Computed values

Task: estimate the DFT (r2SCAN) result for the random-alloy phase of InxSc1−xTaO4 (x = 0.35) (P2/c, No. 13).
Answer: formation energy from the elements -3.18 eV per atom

Task: estimate the DFT (r2SCAN) result for Fe13Si3 (Amm2, No. 38) (remark: metallic, and in good metals electrons carry most of the heat).
Answer: bulk-to-shear modulus ratio 2.49, vl 6.08 km s⁻¹, shear sound velocity 3.11 km s⁻¹, average speed of sound 3.48 km s⁻¹, ΘD 458 K and minimal lattice thermal conductivity (k_min) 1.3 W/(m·K)

Task: estimate the hybrid DFT (HSE06) result for La2Au3Al4Ge (C222).
Answer: density of states N(E) averaged over approximately EF ± 0.4 eV 0.315 states/eV per atom

Task: estimate the DFT (r2SCAN) result for Co3LaO6 (C2/m, No. 12) (temperature: 300).
Answer: r2SCAN Boltzmann-transport lattice thermal conductivity κl along the best-conducting direction at 300 K 42.87 W/(m·K), direction-averaged phonon thermal conductivity of the isotopically pure crystal at 300 K from the Boltzmann transport equation with r2SCAN 29.52 W/(m·K), four-phonon scattering rate of heat-carrying phonons normalized to their total rate at 300 K (Boltzmann equation, r2SCAN functional) 3.5 %, Λ at κ_cum/κL = 0.5 (r2SCAN phonon BTE, 300 K) 34.0 nm, lattice contribution to the thermal conductivity along a at 300 K (Boltzmann transport, r2SCAN functional) 42.87 W/(m·K) and component of the lattice thermal conductivity tensor along b at 300 K (DFT-r2SCAN, BTE) 34.50 W/(m·K)

Task: estimate the r2SCAN+U result for CaCr2O8Y (F222, No. 22).
Answer: convex hull distance ΔE_hull 21 meV per atom and crystal density 3.76 g/cm^3

Task: estimate the DFT (r2SCAN) result for the random-alloy phase of ScAg2Au2 (I4/m, No. 87).
Answer: ΔH_mix -44.5 meV per atom, regular-solution interaction parameter -0.222 eV per shared site, crystal density 12.27 g/cm^3 and relative volume of mixing ΔV_mix/V_Vegard 0.0 %

Task: estimate the hybrid DFT (HSE06) result for the S 2p3/2 level in AlBCu2S4 (I-4, No. 82).
Answer: VBM-referenced binding energy (BE) 161.55 eV

Task: estimate the r2SCAN+rVV10 result for CdHgS2 (P21/m, No. 11) (remark: elastically unstable).
Answer: elastic constant C11 43.9 GPa, elastic constant C12 24.7 GPa, elastic constant C13 12.1 GPa, elastic constant C22 57.9 GPa, elastic constant C23 -7.8 GPa and elastic constant C33 26.5 GPa